TaCo2B2 (C2/m), double counting: fixed, bands: r2scan, kelvin: 600
functional: r2SCAN+DMFT at 600 K with a fixed double counting
magnetic-ion contribution to the states at the poorer edge of the DMFT gap (0 if there is no gap or a wide band sets it): 0.00 %
DMFT average long-lived local moment per Co atom: 0.22 μ_B

CaLaNi (Cmcm)
functional: r2SCAN+DMFT at 600 K with a fixed double counting
magnetic-ion contribution to the states at the poorer edge of the DMFT gap (0 if there is no gap or a wide band sets it): 0.00 %

CrNb5O4 (P4/mmm), double counting: following, bands: pbesol, kelvin: 600
functional: PBEsol+DMFT at 600 K
magnetic-ion contribution to the states at the poorer edge of the DMFT gap (0 if there is no gap or a wide band sets it): 0.00 %

Ti3C (Immm)
functional: r2SCAN+DMFT at 600 K with a fixed double counting
magnetic-ion contribution to the states at the poorer edge of the DMFT gap (0 if there is no gap or a wide band sets it): 0.00 %

Co2TaGe (P63/mmc), double counting: fixed, bands: pbesol, kelvin: 600
functional: PBEsol+DMFT at 600 K with a fixed double counting
magnetic-ion contribution to the states at the poorer edge of the DMFT gap (0 if there is no gap or a wide band sets it): 0.00 %

NbCrSi (P-62m)
functional: PBEsol+DMFT at 600 K with a fixed double counting
magnetic-ion contribution to the states at the poorer edge of the DMFT gap (0 if there is no gap or a wide band sets it): 0.00 %
DMFT average long-lived local moment per Cr atom: 1.12 μ_B

Fe3CoGa (R-3m), double counting: fixed, bands: r2scan, kelvin: 600
functional: r2SCAN+DMFT at 600 K with a fixed double counting
magnetic-ion contribution to the states at the poorer edge of the DMFT gap (0 if there is no gap or a wide band sets it): 0.00 %

AcCo2Ni3 (Pmma), double counting: fixed, bands: r2scan, kelvin: 600
functional: r2SCAN+DMFT at 600 K with a fixed double counting
magnetic-ion contribution to the states at the poorer edge of the DMFT gap (0 if there is no gap or a wide band sets it): 0.00 %